Calculated properties

crystal, symmetry, theory, result
Hf2FeCo, P4/mmm, r²SCAN, electric field gradient Vzz at Co -0.74 ×10²¹ V/m²; Co-site field-gradient asymmetry parameter 0.00; abs(CQ) for Co 7.55 MHz; highest-frequency Co NQR line 1.62 MHz
EuNaRb2F6, #87, r²SCAN, electric field gradient Vzz at Rb -2.37 ×10²¹ V/m²; Rb-site field-gradient asymmetry parameter 0.10; abs(CQ) for Rb 7.65 MHz; highest-frequency Rb NQR line 3.83 MHz; electric field gradient Vzz at Na -0.053 ×10²¹ V/m²; Na-site field-gradient asymmetry parameter 0.41
Ag5Cl2F5, #2, r²SCAN, electric field gradient Vzz at Cl 11.3 ×10²¹ V/m²; Cl-site field-gradient asymmetry parameter 0.96; abs(CQ) for Cl 22.3 MHz; highest-frequency Cl NQR line 12.7 MHz
PdRh4La2As3, #115, r²SCAN, electric field gradient Vzz at La 3.27 ×10²¹ V/m²; La-site field-gradient asymmetry parameter 0.29; abs(CQ) for La 16.3 MHz; highest-frequency La NQR line 3.46 MHz
Sn4AlSb5, #160, r2SCAN+rVV10, electric field gradient Vzz at Al -0.85 ×10²¹ V/m²; Al-site field-gradient asymmetry parameter 0.00; abs(CQ) for Al 3.00 MHz; highest-frequency Al NQR line 0.901 MHz
Zn15Mg2Y2, #166, r²SCAN, electric field gradient Vzz at Mg -0.05 ×10²¹ V/m²; Mg-site field-gradient asymmetry parameter 0.00; abs(CQ) for Mg 0.219 MHz; highest-frequency Mg NQR line 0.066 MHz
W2SnO8, #13, r²SCAN, electric field gradient Vzz at Sn -6.96 ×10²¹ V/m²; Sn-site field-gradient asymmetry parameter 0.25; electric field gradient Vzz at W 18.1 ×10²¹ V/m²; W-site field-gradient asymmetry parameter 0.63
TiVMn2As4, P2/m, r²SCAN, electric field gradient Vzz at Ti -3.70 ×10²¹ V/m²; Ti-site field-gradient asymmetry parameter 0.21; abs(CQ) for Ti 22.1 MHz; highest-frequency Ti NQR line 4.72 MHz; electric field gradient Vzz at V -2.88 ×10²¹ V/m²; V-site field-gradient asymmetry parameter 0.93
Al2La6SiSe14, #143, r2SCAN+rVV10, electric field gradient Vzz at Si -0.41 ×10²¹ V/m²; Si-site field-gradient asymmetry parameter 0.00
Fr2ICl, #166, r2SCAN+rVV10, electric field gradient Vzz at Fr 1.62 ×10²¹ V/m²; Fr-site field-gradient asymmetry parameter 0.00; electric field gradient Vzz at I 2.56 ×10²¹ V/m²; I-site field-gradient asymmetry parameter 0.00; abs(CQ) for I 42.6 MHz; highest-frequency I NQR line 12.8 MHz
Zn4Cu3Ti, #123, r²SCAN, electric field gradient Vzz at Ti 0.81 ×10²¹ V/m²; Ti-site field-gradient asymmetry parameter 0.00; abs(CQ) for Ti 4.83 MHz; highest-frequency Ti NQR line 1.03 MHz; electric field gradient Vzz at Zn 1.95 ×10²¹ V/m²; Zn-site field-gradient asymmetry parameter 0.26
In2MgBa3, #123, r²SCAN, electric field gradient Vzz at Mg 0.25 ×10²¹ V/m²; Mg-site field-gradient asymmetry parameter 0.00; abs(CQ) for Mg 1.20 MHz; highest-frequency Mg NQR line 0.360 MHz; electric field gradient Vzz at In -2.05 ×10²¹ V/m²; In-site field-gradient asymmetry parameter 0.00
FeAuBr5, C2/c, r2SCAN+U+rVV10, electric field gradient Vzz at Fe 7.52 ×10²¹ V/m²; Fe-site field-gradient asymmetry parameter 0.66
Ni6Ca2SiB, #166, r²SCAN, electric field gradient Vzz at Ca -0.19 ×10²¹ V/m²; Ca-site field-gradient asymmetry parameter 0.00; abs(CQ) for Ca 0.189 MHz; highest-frequency Ca NQR line 0.040 MHz; electric field gradient Vzz at Ni -1.67 ×10²¹ V/m²; Ni-site field-gradient asymmetry parameter 0.19
BaLuF5, C2/c, r²SCAN, electric field gradient Vzz at Ba 5.22 ×10²¹ V/m²; Ba-site field-gradient asymmetry parameter 0.88; abs(CQ) for Ba 29.8 MHz; highest-frequency Ba NQR line 16.7 MHz; electric field gradient Vzz at Lu -11.6 ×10²¹ V/m²; Lu-site field-gradient asymmetry parameter 0.75
Au2MgHF11, #14, r2SCAN+rVV10, electric field gradient Vzz at Mg -0.34 ×10²¹ V/m²; Mg-site field-gradient asymmetry parameter 0.30; abs(CQ) for Mg 1.62 MHz; highest-frequency Mg NQR line 0.476 MHz; electric field gradient Vzz at H 2.54 ×10²¹ V/m²; H-site field-gradient asymmetry parameter 0.02
Pd8Zn3As2, Cmmm, r²SCAN, electric field gradient Vzz at As 4.38 ×10²¹ V/m²; As-site field-gradient asymmetry parameter 0.61; abs(CQ) for As 32.9 MHz; highest-frequency As NQR line 17.5 MHz
Ba2Pd6GaB, R-3m, r²SCAN, electric field gradient Vzz at Ba -2.95 ×10²¹ V/m²; Ba-site field-gradient asymmetry parameter 0.00; abs(CQ) for Ba 16.8 MHz; highest-frequency Ba NQR line 8.41 MHz; electric field gradient Vzz at Pd -7.51 ×10²¹ V/m²; Pd-site field-gradient asymmetry parameter 0.25
Cu2LaSi, #166, r²SCAN, electric field gradient Vzz at La -9.93 ×10²¹ V/m²; La-site field-gradient asymmetry parameter 0.00; abs(CQ) for La 49.4 MHz; highest-frequency La NQR line 10.6 MHz; electric field gradient Vzz at Cu 4.53 ×10²¹ V/m²; Cu-site field-gradient asymmetry parameter 0.00
In4MgCa5, #123, r²SCAN, electric field gradient Vzz at Mg 0.45 ×10²¹ V/m²; Mg-site field-gradient asymmetry parameter 0.00; abs(CQ) for Mg 2.15 MHz; highest-frequency Mg NQR line 0.645 MHz
Cu2SbBr6, #12, r2SCAN+U+rVV10, electric field gradient Vzz at Cu 6.75 ×10²¹ V/m²; Cu-site field-gradient asymmetry parameter 0.12; abs(CQ) for Cu 35.9 MHz; highest-frequency Cu NQR line 18.0 MHz; electric field gradient Vzz at Sb -7.40 ×10²¹ V/m²; Sb-site field-gradient asymmetry parameter 0.29
Mn6GeSi, P4/mmm, r²SCAN, electric field gradient Vzz at Ge -1.19 ×10²¹ V/m²; Ge-site field-gradient asymmetry parameter 0.00; abs(CQ) for Ge 5.66 MHz; highest-frequency Ge NQR line 0.944 MHz; electric field gradient Vzz at Si -0.84 ×10²¹ V/m²; Si-site field-gradient asymmetry parameter 0.00
Cd2AuLi2, #12, r²SCAN, electric field gradient Vzz at Li -0.06 ×10²¹ V/m²; abs(CQ) for Li 0.058 MHz; highest-frequency Li NQR line 0.029 MHz; electric field gradient Vzz at Cd 1.57 ×10²¹ V/m²; Cd-site field-gradient asymmetry parameter 0.05
LiNa3TeO5, #2, r²SCAN, electric field gradient Vzz at Li 0.121 ×10²¹ V/m²; Li-site field-gradient asymmetry parameter 0.77; abs(CQ) for Li 0.117 MHz; highest-frequency Li NQR line 0.064 MHz; electric field gradient Vzz at Te 8.56 ×10²¹ V/m²; Te-site field-gradient asymmetry parameter 0.92
MgRb6O4, #186, r²SCAN, electric field gradient Vzz at Mg -0.28 ×10²¹ V/m²; Mg-site field-gradient asymmetry parameter 0.00; abs(CQ) for Mg 1.36 MHz; highest-frequency Mg NQR line 0.408 MHz
CuEr2Ge6, #38, r²SCAN, electric field gradient Vzz at Cu -0.95 ×10²¹ V/m²; Cu-site field-gradient asymmetry parameter 0.32; abs(CQ) for Cu 5.05 MHz; highest-frequency Cu NQR line 2.57 MHz
BiAcSr2O6, #14, r²SCAN, electric field gradient Vzz at Sr -6.37 ×10²¹ V/m²; Sr-site field-gradient asymmetry parameter 0.54; abs(CQ) for Sr 47.0 MHz; highest-frequency Sr NQR line 7.64 MHz; electric field gradient Vzz at Bi 5.34 ×10²¹ V/m²; Bi-site field-gradient asymmetry parameter 0.94
Al2NiY, #63, r²SCAN, electric field gradient Vzz at Y -7.95 ×10²¹ V/m²; Y-site field-gradient asymmetry parameter 0.75; electric field gradient Vzz at Ni 2.98 ×10²¹ V/m²; Ni-site field-gradient asymmetry parameter 0.20; abs(CQ) for Ni 11.7 MHz; highest-frequency Ni NQR line 5.88 MHz
CaCu4Ga8, I4/mmm, r²SCAN, electric field gradient Vzz at Ca 0.55 ×10²¹ V/m²; Ca-site field-gradient asymmetry parameter 0.00; abs(CQ) for Ca 0.540 MHz; highest-frequency Ca NQR line 0.116 MHz; electric field gradient Vzz at Cu -1.72 ×10²¹ V/m²; Cu-site field-gradient asymmetry parameter 0.29
Ni12GeSb3, #123, r²SCAN, electric field gradient Vzz at Ge -1.18 ×10²¹ V/m²; Ge-site field-gradient asymmetry parameter 0.00; abs(CQ) for Ge 5.59 MHz; highest-frequency Ge NQR line 0.931 MHz
PbCa2BaCl8, #10, r2SCAN+rVV10, electric field gradient Vzz at Ba 3.96 ×10²¹ V/m²; Ba-site field-gradient asymmetry parameter 0.25; abs(CQ) for Ba 22.6 MHz; highest-frequency Ba NQR line 11.4 MHz; electric field gradient Vzz at Ca 1.66 ×10²¹ V/m²; Ca-site field-gradient asymmetry parameter 0.03
Bi2AcO4Br, #123, r²SCAN, electric field gradient Vzz at O 8.58 ×10²¹ V/m²; O-site field-gradient asymmetry parameter 0.84; abs(CQ) for O 5.31 MHz; highest-frequency O NQR line 1.44 MHz; electric field gradient Vzz at Br -1.02 ×10²¹ V/m²; Br-site field-gradient asymmetry parameter 0.00